First-principles data

formula  space group  system  method  remark  result
Sr0.083Ca0.917Ta2O6  Pnma  random alloy  r²SCAN  -  mixing energy 1.5 meV/atom; interaction parameter 0.171 eV per shared site; density 7.42 g/cm³; volume above Vegard's law 0.0 %
Y2Zr2GeSi  P4mm  -  PBEsol  doubtful  Drude plasma energy (in the basal plane) 3.440 eV
AlTi3Si3O12N  #146  -  r²SCAN  -  static dielectric constant 14
BaFeSi4O10  #129  -  r2SCAN+U  -  magnetisation 0.20 T